Computed values

* post-perovskite manganic oxide, double counting: following, kelvin: 600: PBEsol+DMFT at 600 K, paramagnetic E<sub>g</sub> (DMFT, paramagnetic) 2.5 eV, DMFT long-time local moment along one axis in the paramagnetic state, maximum over sites 4.8 Bohr magnetons, max. local √⟨m_z²⟩ (DMFT) 4.82 Bohr magnetons [expt.: Mn2O3 (ζ, perovskite, P-1): band gap 0.45 eV (direct)]
* Ac<sub>2</sub>NiTcO<sub>6</sub> in P2<sub>1</sub>/c, double counting: following, kelvin: 600: PBEsol+DMFT at 600 K, paramagnetic E<sub>g</sub> (DMFT, paramagnetic) 1.0 eV, DMFT long-time local moment along one axis in the paramagnetic state, maximum over sites 2.6 Bohr magnetons, max. local √⟨m_z²⟩ (DMFT) 2.84 Bohr magnetons
* SrCoGeO<sub>4</sub> in Cc, double counting: following, kelvin: 600: PBEsol+DMFT at 600 K, paramagnetic E<sub>g</sub> (DMFT, paramagnetic) 3.3 eV, DMFT long-time local moment along one axis in the paramagnetic state, maximum over sites 2.9 Bohr magnetons, max. local √⟨m_z²⟩ (DMFT) 2.88 Bohr magnetons
* Na<sub>2</sub>CoS<sub>2</sub> in Ibam, double counting: following, kelvin: 600: PBEsol+DMFT at 600 K, paramagnetic E<sub>g</sub> (DMFT, paramagnetic) 2.3 eV, DMFT long-time local moment along one axis in the paramagnetic state, maximum over sites 2.7 Bohr magnetons, max. local √⟨m_z²⟩ (DMFT) 2.79 Bohr magnetons
* FeV2SbO8 in Immm, double counting: following, kelvin: 600: PBEsol+DMFT at 600 K, paramagnetic E<sub>g</sub> (DMFT, paramagnetic) 0.3 eV, DMFT long-time local moment along one axis in the paramagnetic state, maximum over sites 4.7 Bohr magnetons, max. local √⟨m_z²⟩ (DMFT) 4.70 Bohr magnetons
* dipotassium manganate in C2/m, double counting: following, kelvin: 600: PBEsol+DMFT at 600 K, paramagnetic E<sub>g</sub> (DMFT, paramagnetic) 0.0 eV, DMFT long-time local moment along one axis in the paramagnetic state, maximum over sites 0.9 Bohr magnetons, max. local √⟨m_z²⟩ (DMFT) 1.91 Bohr magnetons
* Nd<sub>2</sub>NiGaO<sub>6</sub> in P-1, double counting: following, kelvin: 600: PBEsol+DMFT at 600 K, paramagnetic (remark: 4f levels left out; 4f moments left out) E<sub>g</sub> (DMFT, paramagnetic) 0.0 eV, DMFT long-time local moment along one axis in the paramagnetic state, maximum over sites 1.0 Bohr magnetons, max. local √⟨m_z²⟩ (DMFT) 1.36 Bohr magnetons
* ZnV<sub>2</sub>O<sub>4</sub> in Fd-3m, double counting: following, kelvin: 600: PBEsol+DMFT at 600 K, paramagnetic E<sub>g</sub> (DMFT, paramagnetic) 0.4 eV, DMFT long-time local moment along one axis in the paramagnetic state, maximum over sites 1.9 Bohr magnetons, max. local √⟨m_z²⟩ (DMFT) 2.14 Bohr magnetons